compound & symmetry & case & functional & remark & result \\
\hline
BaMg₂P₂ & No. 164 & Ba-on-Mg antisite defect, in the growth that favours it most & r2SCAN+rVV10 with HSE06 band edges & - & formation energy with Fermi level at valence band top (charge +1) 1.69 eV; formation energy with Fermi level at valence band top (charge 0) 1.79 eV \\
scandium tungstate & No. 60 & F at the O position, site 8d at 0.17 0.36 0.2, in the growth that favours it most & r2SCAN with HSE06 band edges & - & formation energy with Fermi level at valence band top (charge +1) -2.14 eV; formation energy with Fermi level at valence band top (charge 0) 2.10 eV; formation energy with Fermi level at valence band top (charge -1) 7.41 eV \\
niobium trisulphide & No. 14 & missing Nb atom, site 4e at 0.35 0.64 0.32, in the growth that favours it most & r2SCAN+rVV10 with HSE06 band edges & further charges may be stable & formation energy with Fermi level at valence band top (charge 0) 0.81 eV \\
Al₄GaP₅ & No. 44 & Si at the Ga position, in the growth that favours it most & r2SCAN with HSE06 band edges & - & formation energy with Fermi level at valence band top (charge +1) -1.24 eV; formation energy with Fermi level at valence band top (charge 0) 0.98 eV; formation energy with Fermi level at valence band top (charge -1) 3.80 eV \\